calcium titanate (R3c) was studied in DFT (r2SCAN), where its net magnetic moment equals 0.00 μB per formula unit.
B₂BiO₆Sc (R-3) was studied in DFT (r2SCAN), where its net magnetic moment equals 0.00 μB per formula unit.